1. cubic GaFe₇N₂ in No. 225: r2SCAN (remark: metallic, and in good metals electrons carry most of the heat) K/G 2.79, longitudinal speed of sound 6.26 km/s, shear sound velocity 3.08 km/s, Debye-averaged speed of sound 3.46 km/s, Debye temp. 464 K, minimum phonon thermal conductivity 1.4 W/m·K
2. Zn4MnO5 in P3m1: r²SCAN+U ΔE_hull 8 meV atom⁻¹, mass per unit volume 5.44 g cm⁻³
3. monoclinic VCsF₄ in No. 13: r²SCAN+U constant-volume specific heat capacity at 298 K 0.494 kJ/(kg K)
4. orthorhombic BaBAsS₄ in No. 62, T/K = 600: r²SCAN+rVV10 lattice thermal conductivity 0.91 W/m·K, kL (no isotope scattering) 0.91 W/m·K, κL at 100 nm grain size 0.81 W/m·K, lattice thermal diffusivity (D_lat) 0.57 mm²/s, heat capacity at constant volume (Cv) 1.59 MJ/(m³ K), anharmonic phonon linewidth as a percentage of phonon frequency (weighted by heat capacity) 6.2
5. Bi2S2Te in C2/m, +0.75% uniaxial strain along [100]: HSE06+D3(BJ) softest optical mode frequency at q = 0 (negative if unstable) 47.91 1/cm
6. tetragonal Sn₂In₅Au₄Y in No. 111, (111) surface plane, slab: large: RPBE (remark: relaxed again to a volume 10% larger than its try's) adsorption energy of atomic hydrogen at the GGA-RPBE level 0.11 eV, adsorption energy of CO calculated with the RPBE functional -0.60 eV, energy of adsorption of H minus that of CO using the Hammer–Hansen–Nørskov revised PBE (RPBE) functional 0.71 eV
7. monoclinic V₃BiPb₃O₁₂ in No. 9, r²SCAN-relaxed geometry: B3LYP theoretical VBM–CBM gap 4.1 eV
8. rhombohedral MgB₉N in No. 166, (0001) surface plane, Mg-terminated, with 3 B beneath, from the bulk band edges: HSE06 surface EA 3.2 eV
9. FeSn2V3(PO4)6 in P1: HSE06 theoretical smallest direct band-gap energy Eg,dir 2.13 eV, theoretical electronic band gap Eg with SOC included 2.11 eV
10. triclinic C₁₅H₁₈N₂O₄S in No. 2: HSE06 theoretical smallest direct band-gap energy Eg,dir 3.83 eV, theoretical electronic band gap Eg with SOC included 3.79 eV
11. GeSi7 in Cm: r2SCAN softest optical mode frequency at q = 0 (negative if unstable) 102.6 1/cm
12. orthorhombic VK₂O₂S in No. 63: r²SCAN+rVV10 bulk elastic modulus 47 GPa
13. tetragonal GaPd₄La₂Sb₃ in No. 115: r2SCAN mean atoms-in-molecules (AIM) charge on La 1.60 e, mean atoms-in-molecules (AIM) charge on Pd -0.75 e, mean atoms-in-molecules (AIM) charge on Ga 0.18 e, mean atoms-in-molecules (AIM) charge on Sb -0.12 e
14. AsCl3 in R-3, at 3 GPa: r²SCAN+D3(BJ) average volume per atom 24 A^3/atom
15. monoclinic In₃Ir₂Sr₄ in No. 12: r2SCAN theoretical electronic band gap Eg with SOC included 0.00 eV
16. monoclinic Zr₂PdAgF₁₁ in No. 12, (111̄) surface plane, F-terminated, with F beneath, from the bulk band edges: r2SCAN surface ionization potential 7.5 eV
17. CuNiCr2O8 in C2/m: r²SCAN+U energy separation to the next valence band of the same spin 0.47 eV
18. orthorhombic MnH₂F₄ in No. 70: HSE06 theoretical smallest direct band-gap energy Eg,dir 6.65 eV
19. rhombohedral Ga₇Se₁₀ in No. 155: HSE06 theoretical smallest direct band-gap energy Eg,dir 2.59 eV, theoretical electronic band gap Eg with SOC included 2.54 eV
20. orthorhombic Ir₂EuB₂ in No. 70: r2SCAN Eu magnetic moment 6.71 Bohr magnetons
21. IrInS in Pmn21: PBEsol (remark: without LO-TO splitting) ω_max(Γ) 414 1/cm
22. orthorhombic ScCuPbSe₃ in No. 63: r2SCAN Vzz(Pb) -7.08 ×10²¹ V/m², lead electric field gradient (EFG) asymmetry parameter 0.62, Vzz(Cu) 0.94 ×10²¹ V/m², copper electric field gradient (EFG) asymmetry parameter 0.37, magnitude of CQ(Cu) 4.98 MHz, frequency of the uppermost Cu NQR line 2.55 MHz
23. Zr2V4Ga3N3 in C2/c: r2SCAN magnetic moment per atom 0.0 μ_B/atom
24. tetragonal ZnPtYGe₂ in No. 119: r2SCAN spectral width of the indefinite-permittivity range 0.03 eV, absorptive part ε2 of the interband dielectric function averaged from 800 to 2500 nm 26
25. orthorhombic PtCa₂O₄ in No. 55: r2SCAN average phonon frequency of the Ca atoms 240 1/cm, average phonon frequency of the Pt atoms 188 1/cm, average phonon frequency of the O atoms 440 1/cm
26. tetragonal PbGe₂Si₅ in No. 121: r2SCAN softest optical mode frequency at q = 0 (negative if unstable) 79.91 1/cm
27. Al2Se2S in I41md: HSE06 theoretical VBM–CBM gap 3.5 eV
28. trigonal Zr₂HfBa₃O₉ in No. 164: r2SCAN shear modulus of elasticity 103 GPa, modulus of elasticity 257 GPa, ν 0.24, mass per unit volume 6.87 g cm⁻³, bulk modulus −V(∂P/∂V) 166 GPa, universal anisotropy index A^U 0.07
29. cubic CuRhRuTa in No. 216: r2SCAN Ta 5d projected DOS at the Fermi level (states/eV per Ta atom) 0.59, Ru 4d projected DOS at the Fermi level (states/eV per Ru atom) 1.31, Rh 4d projected DOS at the Fermi level (states/eV per Rh atom) 0.79, Cu 3d projected DOS at the Fermi level (states/eV per Cu atom) 0.56
30. cubic OsLaNaH₆ in No. 216: HLE16 (remark: doubtful) one-third of the trace of the high-frequency dielectric tensor 6.744, long-wavelength index of refraction (isotropic average) 2.597
31. triclinic VSbO₂F₆ in No. 2: r²SCAN+rVV10 shifted to the HSE06 gap real part of the refractive index at 589 nm with the electric field 35° off the a axis 1.72, refractive index for 589 nm light polarised at an angle of 43° to the b-axis 1.76, refractive index for 589 nm light polarised at an angle of 50° to the b-axis 1.85
32. tetragonal WNb₄ in No. 87: r2SCAN softest optical mode frequency at q = 0 (negative if unstable) 145.3 1/cm